Simulation summary

DFT (PBEsol) run on Sn3InLa12 [P4/mmm, no. 123], neutral O in an interstitial position, 32-atom cell, from the pure elements finished: formation energy = -3.99 eV
HSE06 hybrid DFT run on WTl6O12 [R-3, no. 148], +2.25% shear strain between [11-20] and [0001] finished: computed band gap = 1.35 eV